compound; space group; method; result
Al2Sc2YN5; R-3m; MACE-MPA-0 (machine-learned potential); "unit-cell volume (hexagonal axes) 326.9 Å³; number of formula units Z 3"
NaBi2NbO6; P21/c; r²SCAN+D3(BJ)-ATM; unit cell volume (Z = 2) 272.0 Å³
Sc4Se3STe2; C2; GGA-PBEsol; "unit cell volume 507.6 Å³; number of formula units Z 2"
Ag5Na7Sb4O16; P2; r²SCAN; "unit cell volume 418.3 Å³; number of formula units Z 1; volume per atom 13.07 Å³"
P11H3; Cm; r²SCAN+rVV10; "unit cell volume 534.5 Å³; number of formula units Z 2; volume per atom 19.09 Å³"
V7Ge; Pm-3; WC; "volume of the conventional unit cell 105.5 Å³; number of formula units Z 1"
B1 lead sulfide; -; revTPSS; "unit-cell volume (8 atoms) 210.1 Å³; volume per atom 26.27 Å³"
Ti4Co2Al5Ga; I4/mmm; PET-OMat-S (machine-learned potential); unit cell volume (24 atoms) 350.3 Å³
GeN; Pnnm; GGA-PBEsol; "unit-cell volume (8 atoms) 117.4 Å³; volume per atom 14.68 Å³"
MgCaF4; C2/c; r²SCAN; "cell volume V 293.5 Å³; number of atoms in the cell 24; volume per atom 12.23 Å³"
V3B2; P4/mbm; GGA-PBEsol; cell volume V (10 atoms) 96.90 Å³
Nb2Ti3C4; C2/m; GGA-PBEsol; "unit-cell volume 204.8 Å³; number of formula units Z 2"
Ga2ReLi; I4/mmm; r²SCAN; unit-cell volume (8 atoms) 107.9 Å³
bromargyrite (silver bromide); -; GFN1-xTB (tight binding); volume of the unit cell (Z = 4) 201.1 Å³
InLuCaSrTe4; P2/m; r²SCAN; "unit cell volume (Z = 1) 273.4 Å³; volume per atom 34.17 Å³"
SrNa4Se2F2; P4/mmm; PBE+D3(BJ); "unit cell volume 243.4 Å³; number of formula units Z 1"
AgTi3; Pm-3m; GGA-PBEsol; unit cell volume (4 atoms) 65.78 Å³
RbGeClF3; Cm; r²SCAN; "unit cell volume (24 atoms) 491.8 Å³; volume per atom 20.49 Å³"
IrSr2P; P21/m; r²SCAN+rVV10; "unit cell volume 207.1 Å³; number of atoms in the cell 8"
ScAgSe2; R-3m; GGA-PBE; cell volume (hexagonal axes, 12 atoms) 267.4 Å³
ZnCd3Ge4O12; R-3; r²SCAN; "cell volume V (hexagonal axes) 1315 Å³; number of formula units Z 6"
ZnAg2Mg; Fm-3m; r²SCAN; "unit-cell volume 264.8 Å³; number of formula units Z 4"
AgH3NI; P21/m; TM; "unit cell volume 181.5 Å³; number of formula units Z 2"
ScBi; Pm-3m; PET-OMat-S (machine-learned potential); "unit cell volume 52.01 Å³; number of atoms in the cell 2"